Sc₂Ir₂GaAl₃ in Cm
functional: r2SCAN
Vzz(Ga): 4.55 ×10²¹ V/m²
EFG asymmetry parameter η at the Ga site: 0.11
magnitude of the Ga quadrupole coupling constant: 18.8 MHz
highest NQR transition frequency for Ga: 9.43 MHz

CrMoO₄F in P4/nmm
functional: r2SCAN+U and HSE06
remark: has imaginary modes
ε∞: 3.82
optical refractive index: 1.95
refractive index anisotropy (Δn): 0.311
reflectivity below the band gap: 0.104
electronic part of the polarisability (αel): 10.6 Å³ per formula unit
highest polar longitudinal optical phonon frequency: 1000 1/cm

La₂Ru₂Zn₁₅ in R3̄m
functional: r2SCAN
Vzz(La): -0.74 ×10²¹ V/m²
EFG asymmetry parameter η at the La site: 0.00
magnitude of the La quadrupole coupling constant: 3.70 MHz
highest NQR transition frequency for La: 0.793 MHz
Vzz(Ru): 4.38 ×10²¹ V/m²
EFG asymmetry parameter η at the Ru site: 0.00

ordered In₀.₂₅Al₀.₇₅P in P4̄3m
functional: r2SCAN+rVV10
B0: 86 GPa

Ag₂PbCuBr₆ in P1
functional: r2SCAN+U+rVV10
average Ag Bader charge: 0.55 e
average Pb Bader charge: 1.19 e
average Cu Bader charge: 0.76 e
average Br Bader charge: -0.51 e

YCuGa₂ in Cmcm
functional: r2SCAN
first-neighbor distance r(Cu–Ga): 2.36 Å
first-neighbor distance r(Y–Cu): 3.09 Å

SrNa₆F₈ in R3̄
functional: r2SCAN
enthalpy of formation: -3.10 eV/atom

ZnMn₂TiO₆ in R3, ε_biax = +1.5% in the (0001) plane
functional: PBEsol+DMFT
theoretical band-gap energy: 2.58 eV

Cs₄AuI₂Cl in P2/m
functional: r2SCAN+rVV10
mean atomic volume: 49.5 A^3/atom

(110)-oriented MgMnAu₂ surface in P4/mmm, film 9.1 angstroms in thickness
functional: MACE-MPA-0 (machine-learned potential)
E_surf: 0.79 J/m^2

CoPd₃Bi₈ in P2/m
functional: r2SCAN
phonon-limited resistivity at 300 K along the most conductive direction (r2SCAN): 20.05 micro-ohm cm

KGdTe₄ in P4/nbm
functional: r2SCAN+rVV10
one-dimensional r.m.s. amplitude of vibration of potassium atoms at 0 K: 0.067 Å
one-dimensional r.m.s. amplitude of vibration of gadolinium atoms at 0 K: 0.037 Å
one-dimensional r.m.s. amplitude of vibration of tellurium atoms at 0 K: 0.042 Å

non-crystalline Mg–Si–Ta–O–N (22.6 at.% Mg, 15.2 at.% Si, 3.3 at.% Ta, 54.2 at.% O and 4.7 at.% N)
functional: HSE06
remark: a learned potential made the glass
theoretical electronic gap counting tail states: 4.848 eV

Mn3ZnC in Pm-3m
functional: r2SCAN
dω_max/dP: 6.6 cm-1/GPa
Grüneisen constant of the highest-frequency vibration: 1.19
minimum mode Grüneisen parameter γ_min (ω ≥ 50 cm-1): 0.17
K: 119 GPa

Ce₄UN₅ in I4/mmm
functional: r2SCAN
first-neighbor distance r(U–N): 2.35 Å
first-neighbor distance r(Ce–N): 2.48 Å

ordered InAs₀.₄Sb₀.₆ in R3m
functional: BEEF-vdW
mean atomic volume: 34.5 A^3/atom